Calculations on hexagonal Sc$_{2}$SbTe in P6$_{3}$/mmc with DFT-r2SCAN yield a conventional cell volume of 204.6 Å³ and a number of atoms in the cell of 8. Calculations on monoclinic Na$_{2}$InAlSn$_{4}$ in C2 with DFT-r2SCAN yield a cell volume of 461.4 Å³, a number of formula units Z of 2 and a volume per atom of 28.84 Å³. Calculations on cubic S in Pm-3m with DFT-r2SCAN yield a unit cell volume of 16.93 Å³ and a number of atoms in the cell of 1. With DFT-r2SCAN, we obtain for tetragonal Ba$_{2}$Cu$_{2}$CoO$_{2}$S$_{2}$ in I4/mmm (remark: doubtful) a volume of the unit cell of 310.3 Å³ and a number of formula units Z of 2. With DFT-PBEsol, we obtain for orthorhombic TaZr$_{3}$Si$_{3}$Ge in Pmm2 a unit cell volume (8 atoms) of 138.1 Å³. With DFT-r2SCAN, we obtain for orthorhombic Na$_{3}$Li$_{2}$I$_{5}$ in Imm2 a unit cell volume of 682.0 Å³, a number of formula units Z of 2 and a volume per atom of 34.10 Å³. With DFT-r2SCAN, we obtain for hexagonal Ta$_{4}$GeSi$_{7}$ in P6$_{2}$22 a unit cell volume of 1052 Å³ and a number of formula units Z of 6. Calculations on monoclinic Li$_{2}$In$_{2}$SiSe$_{6}$ in Cc with r2SCAN+rVV10 yield a unit cell volume (Z = 4) of 1108 Å³. With DFT-PBEsol, we obtain for tetragonal BaSrTa$_{2}$N$_{2}$O$_{4}$ in I-42m a volume of the unit cell of 267.3 Å³ and a number of formula units Z of 2. With r2SCAN+rVV10, we obtain for cubic CaLu$_{2}$Se$_{4}$ in Fd-3m a cell volume V (Z = 8) of 1625 Å³. Calculations on monoclinic HfNb$_{2}$S$_{9}$ in P2$_{1}$/m with rVV10 yield a unit cell volume (Z = 2) of 465.4 Å³. Calculations on orthorhombic InOF in Fddd with DFT-r2SCAN yield a volume of the unit cell (48 atoms) of 635.0 Å³. With DFT-r2SCAN, we obtain for rhombohedral Cu$_{3}$Si$_{2}$ in R-3c a cell volume V (hexagonal axes, Z = 6) of 408.6 Å³. Calculations on monoclinic C$_{6}$H$_{8}$O$_{2}$ in C2/c with r2SCAN+rVV10 yield a unit cell volume (Z = 8) of 1105 Å³. Calculations on Li3AgMn2O6 in C2/m with PBE+U yield a volume of the conventional unit cell (Z = 2) of 234.7 Å³. With rev-vdW-DF2, we obtain for orthorhombic CuSbH$_{4}$ in Cmmm a cell volume of 128.8 Å³ and a number of atoms in the cell of 12.